First-principles data

LAK predicts that Co2NiSi3P6 [No. 5] (remark: doubtful: it includes the strain energy of another functional's geometry) has an energy of mixing ΔE_mix (reference states: NiSiP2 and CoSiP2, both in space group P-4m2) of 3.276 meV/atom.